Calculated properties

* TiIr in Cmmm: r²SCAN (remark: metallic, and in good metals electrons carry most of the heat) electronic thermal conductivity κe at 300 K estimated using the Wiedemann-Franz law 25 W/mK, B/G 2.96, longitudinal wave speed cL 5.11 km/s, shear wave velocity 2.47 km/s, mean sound velocity vm 2.78 km/s, Debye characteristic temperature 336 K, minimum lattice thermal conductivity 0.93 W/mK
* Hf4GaSnN2 in P-6m2: r²SCAN (remark: metallic, and in good metals electrons carry most of the heat) electronic thermal conductivity κe at 300 K estimated using the Wiedemann-Franz law 30 W/mK, B/G 1.71, longitudinal wave speed cL 4.95 km/s, shear wave velocity 2.84 km/s, mean sound velocity vm 3.15 km/s, Debye characteristic temperature 373 K, minimum lattice thermal conductivity 0.93 W/mK
* Ni3Pt in Pmmm: r²SCAN (remark: metallic, and in good metals electrons carry most of the heat) electronic thermal conductivity at 300 K from the Wiedemann–Franz law (PBEsol) 200 W/mK, B/G 2.42, longitudinal wave speed cL 5.17 km/s, shear wave velocity 2.67 km/s, mean sound velocity vm 2.99 km/s, Debye characteristic temperature 390 K, minimum lattice thermal conductivity 1.1 W/mK
* La2AsSe in R-3m: r2SCAN+rVV10 (remark: metallic, and in good metals electrons carry most of the heat) κe at 300 K (Wiedemann–Franz, r2SCAN) 38 W/mK, B/G 1.77, longitudinal wave speed cL 4.55 km/s, shear wave velocity 2.58 km/s, mean sound velocity vm 2.87 km/s, Debye characteristic temperature 279 K, minimum lattice thermal conductivity 0.58 W/mK
* Mo6ZnSi in Pm-3: r²SCAN (remark: metallic, and in good metals electrons carry most of the heat) electronic thermal conductivity κe at 300 K estimated using the Wiedemann-Franz law 33 W/mK, B/G 1.90, longitudinal wave speed cL 6.75 km/s, shear wave velocity 3.76 km/s, mean sound velocity vm 4.18 km/s, Debye characteristic temperature 508 K, minimum lattice thermal conductivity 1.3 W/mK
* MgTiIrZn in F-43m: r²SCAN (remark: metallic, and in good metals electrons carry most of the heat) electronic thermal conductivity κe at 300 K estimated using the Wiedemann-Franz law 19 W/mK, B/G 2.77, longitudinal wave speed cL 4.90 km/s, shear wave velocity 2.42 km/s, mean sound velocity vm 2.71 km/s, Debye characteristic temperature 327 K, minimum lattice thermal conductivity 0.89 W/mK
* Nb5Sb4 in I4/m: r²SCAN (remark: metallic, and in good metals electrons carry most of the heat) electronic thermal conductivity κe at 300 K estimated using the Wiedemann-Franz law 14 W/mK, B/G 1.97, longitudinal wave speed cL 4.54 km/s, shear wave velocity 2.50 km/s, mean sound velocity vm 2.78 km/s, Debye characteristic temperature 298 K, minimum lattice thermal conductivity 0.69 W/mK
* Sc2NbB6 in P6/mmm: r²SCAN (remark: metallic, and in good metals electrons carry most of the heat) electronic thermal conductivity κe at 300 K estimated using the Wiedemann-Franz law 83 W/mK, B/G 0.96, longitudinal wave speed cL 10.7 km/s, shear wave velocity 7.09 km/s, mean sound velocity vm 7.76 km/s, Debye characteristic temperature 1087 K, minimum lattice thermal conductivity 3.1 W/mK